crystal; space group; case; theory; remark; result
monoclinic EuCm3(PO4)4; Cm; -; r²SCAN; -; "energy separation between the spin-up and spin-down valence band maxima 0.09 eV; opposite-spin CBM relative to the overall CBM 3.93 eV"
BaEuAg2Te2F2; P4mm; -; r²SCAN; -; volume per atom 23.7 Å³ per atom
monoclinic barium lanthanum tantalum oxide (Ba2LaTaO6); P2_1/c; -; r²SCAN; -; "occupation n_5p per Ba atom 5.9; normalized first moment of the occupied Ba 5p projected density of states about the VBM -10.72 eV; occupation n_5d per La atom 1.3; normalized first moment of the occupied La 5d projected density of states about the VBM -2.19 eV; occupation n_4f per La atom 0.3; normalized first moment of the occupied La 4f projected density of states about the VBM -1.15 eV"
TlPdTe; C2/m; -; r2SCAN+rVV10; -; ΔHf -0.33 eV/atom
tetragonal WSi2(110)/L12 VRh3(111); -; -; r2SCAN+rVV10; -; "interface separation energy 5.25 J m-2; shortest interatomic distance across the interface 2.49 Å; Φ(WSi2) − Φ(VRh3) -0.84 eV"
hexagonal Sc3Pd2Au3 intermetallic; P-62m; -; r²SCAN; -; "mean Bader atomic volume of scandium 10.6 Å^3; mean Bader atomic volume of palladium 21.2 Å^3; mean Bader atomic volume of gold 24.2 Å^3"
TaNi2Se3; P21/m; -; r2SCAN+rVV10; -; "interlayer sliding barrier 2.59 meV/Å²; interlayer slip barrier (harder-to-shear interface if there are two) 2.59 meV/Å²"
rhombohedral SrPdInGa intermetallic; R3m; -; r²SCAN; -; "interband ε2 at 3 eV 5.5; interband ε2 at 5 eV 4.7"
cubic calcium copper nickel oxide (CaCu3Ni4O12); Im-3; -; HSE; -; calculated energy gap for one spin direction 2.58 eV
tetragonal La2MgIr4Ga3 intermetallic; P-4m2; -; r²SCAN; -; "shear modulus 37.7 GPa; Young's modulus E 103 GPa; ν 0.37; D_calc 11.1 g/cc; B 131 GPa; universal anisotropy factor AU 0.28"
cubic actinium rhenium oxide (Ac4Re6O19); I23; -; r²SCAN; -; modulus of the Re atomic spin moment with SO coupling 0.40 Bohr magnetons
monoclinic CuPdP2O7; C2/c; temperature: 300 K; r²SCAN; -; "50% thermal conductivity accumulation frequency at 100 nm grain size 64 1/cm; 90% thermal conductivity accumulation frequency at 100 nm grain size 212 1/cm"
orthorhombic NH4FrF2; Pnma; -; r2SCAN shifted to the HSE06 gap; -; "refractive index at 589 nm for light polarized along a 1.50; refractive index at 589 nm for light polarized along b 1.51; index of refraction for c-polarized light (589 nm) 1.51"
orthorhombic sodium magnesium nickel hydride (Na2Mg2NiH6); Pnma; vacancy on the H sublattice, on the 8d position, fractional coordinates 0.22, 0.48, 0.87; r2SCAN with HSE06 band edges; -; "ZPL energy for electron capture by the +1 charge state 1.62 eV; Franck-Condon shift dFC for capture of an electron by a center of charge +1 0.72 eV; ⟨ħω⟩ (e⁻ capture, initial q = +1) 50 meV; lower bound on the Huang–Rhys factor S for electron capture in charge state +1 14.2; classical CC-diagram barrier to nonradiative electron trapping by a defect of charge +1 0.29 eV; photoluminescence peak energy for radiative recombination of a conduction-band electron with the defect in charge state +1 0.91 eV"
Na3SmBr6; R-3; interstitial Na, in the growth that favours it most; r2SCAN+rVV10 with HSE06 band edges; further charges may be stable; formation energy ΔEf with the Fermi level at the center of the bandgap -1.06 eV
PuOF; P4/nmm; -; HSE; -; "high-frequency relative permittivity 3.73; refractive index 1.93; linear birefringence 0.116; normal-incidence reflectivity from ε∞ 0.101; electronic polarizability αe 5.15 Å³ per formula unit"
AgCu2SbS4; I-42m; Cr on Cu's site; r2SCAN with HSE06 band edges; further charges may be stable; "(0/-) level relative to the valence band maximum 0.02 eV; (0/-) level's depth below the conduction band minimum 0.69 eV"
orthorhombic lead uranium oxide (PbUO4); Pbcm; substitutional Fe on the U site; HSE; -; "(-/2-) level relative to the valence band maximum 0.36 eV; (-/2-) level's depth below the conduction band minimum 2.78 eV; (2-/3-) level relative to the valence band maximum 0.71 eV; (2-/3-) level's depth below the conduction band minimum 2.42 eV; (3-/4-) level relative to the valence band maximum 2.63 eV; (3-/4-) level's depth below the conduction band minimum 0.51 eV"
trigonal strontium manganese ruthenium oxide (Sr3Mn2RuO9); P-3m1; -; r2SCAN+U; -; "Mn-site Vzz -0.02 ×10²¹ V/m²; Ru-site Vzz -0.04 ×10²¹ V/m²"
Sc2FePd; P4/mmm; -; r²SCAN; -; "Sc-site Vzz 0.32 ×10²¹ V/m²; EFG asymmetry parameter η at the Sc site 0.00; Sc quadrupolar coupling constant CQ (absolute value) 1.71 MHz; highest NQR transition frequency for Sc 0.366 MHz; Fe-site Vzz 0.41 ×10²¹ V/m²; EFG asymmetry parameter η at the Fe site 0.00"
FrRuCl4F2; P-1; -; HSE; not the ground state; calculated band gap 1.52 eV
CsYbGaTe3; Cmcm; -; r2SCAN+rVV10; -; "plasma frequency ωp 1.39 eV; RMS Fermi velocity 1.80 ×10⁵ m/s; resistivity–mean free path product (ρλ) 85.7 ×10⁻¹⁶ Ω m²; minimum unscreened plasma frequency 0.33 eV; max. plasma freq. 2.20 eV; resistivity × MFP along the best axis 36.6 ×10⁻¹⁶ Ω m²"
orthorhombic RhInCu2 intermetallic; Pmm2; -; GGA-PBEsol; -; ΔHf 0.00 eV/atom
monoclinic C2H5O6P; P2_1/c; -; r2SCAN+rVV10; -; ΔHf -1.22 eV/atom
hexagonal Sn5Bi intermetallic; P6/mmm; -; r²SCAN; -; "interband ε2 at 0.5 eV 118; interband ε2 at 0.75 eV 35; interband ε2 at 1 eV 36; interband ε2 at 1.25 eV 41; interband ε2 at 1.5 eV 30; interband ε2 at 2 eV 20"
orthorhombic magnesium ruthenium hydride (Mg2RuH4); Cmcm; temperature: 300 K; r²SCAN; -; "phonon thermal conductivity along the a axis 5.7 W m-1 K-1; b-axis lattice thermal conductivity 7.1 W m-1 K-1; κph ∥ c 8.7 W m-1 K-1"
rhombohedral osmium thallium chloride (OsTlCl6); R-3m; neutral vacancy on the Tl sublattice, simulation box of 32 atoms; BLYP; doubtful; "total spin moment per cell 0.001 Bohr magnetons; highest spin magnetic moment among all atomic sites 1.569 Bohr magnetons"
cubic BaSrCaMoO6; F-43m; -; r2SCAN+rVV10; -; effective mass of electrons 0.95 mₑ
orthorhombic ordered CuTe0.5Se0.5S; Cmc2_1; -; r²SCAN; -; "Se-site Vzz 43.5 ×10²¹ V/m²; EFG asymmetry parameter η at the Se site 0.30; S-site Vzz 14.5 ×10²¹ V/m²; EFG asymmetry parameter η at the S site 0.20; S quadrupolar coupling constant CQ (absolute value) 24.3 MHz; highest NQR transition frequency for S 12.2 MHz"
GaN/In0.0625Al0.9375N heterojunction on a (0001) AlN substrate; -; -; HSE06+SOC; this method failed a lab check: barrier for holes; VBM of GaN relative to In0.0625Al0.9375N 0.692 eV
Ga4Sb3As; P-43m; -; r2SCAN+rVV10; -; heat capacity per unit mass at 300 K 0.264 kJ/(kg K)
orthorhombic hafnium cobalt boride (HfCoB4); Pbam; -; r²SCAN; -; "unscreened free-carrier plasma energy ħω_p 2.95 eV; smallest principal value of unscreened ħω_p 2.34 eV; lowest-energy plasmon 23.17 eV; opaque-surface solar absorptance α_sol 48 %; daylight transmittance of a 10 nm film 32 %; spectral width of the indefinite-permittivity range 0.00 eV"